Calculated properties

Formula & Space group & Theory & Remark & Formation energy [eV per atom] \\
\hline
Pd2Zn5 & P4/mbm & OFR2 & doubtful: it includes the strain energy of another functional's geometry & -0.3 \\